DFT results

We ran r²SCAN on Cs2Li2PuO4 in C2/m and found that its Pu spin moment magnitude (with SOC) is 3.38 Bohr magnetons. When Ba2BiIrO6 in P-1 is calculated with r²SCAN, the maximum sphere-projected spin moment is 0.85 Bohr magnetons. We ran r²SCAN on antifluorite Mg2Sn and found that its maximum polar LO phonon wavenumber is 233 cm^-1. We ran r2SCAN+rVV10 on MgSn3Br2Cl6 in C2/m and found that its occupied Cl 3p band centre relative to the VBM is -2.99 eV. We ran HSE06 on K2HgMnCl6 in P-1 and found that its largest absolute integrated magnetization in any Mn atomic sphere is 4.46 Bohr magnetons. When MgCdS2 in P3m1 is calculated with r²SCAN, the mean net atomic charge of Mg from Bader analysis is 1.70 e, the mean net atomic charge of Cd from Bader analysis is 0.92 e and the mean net atomic charge of S from Bader analysis is -1.31 e. We ran HSE06+SOC on electrons in the conduction band of hexagonal La2O2S and found that its thermoelectric power at 600 K and a carrier density of 1e+18 cm⁻³ is -653 uV/K, its thermoelectric power at 600 K and a carrier density of 1e+19 cm⁻³ is -455 uV/K, its thermoelectric power at 600 K and a carrier density of 1e+20 cm⁻³ is -267 uV/K and its thermoelectric power at 600 K and a carrier density of 1e+21 cm⁻³ is -125 uV/K. When rock-salt YbAs is calculated with r²SCAN (remark: without LO-TO splitting), the highest optical phonon frequency at Γ is 169 cm^-1.